Simulation summary

At the DFT (r2SCAN) level, rhombohedral Sc4RhAgAu2 (R-3m, #166) shows an absorption cross section per particle volume (C_abs/V) for a small sphere immersed in water, 400 to 700 nm of 26 μm²/μm³ and an absorption cross section per particle volume (C_abs/V) for a small sphere immersed in water, 700 to 1350 nm of 7.9 μm²/μm³.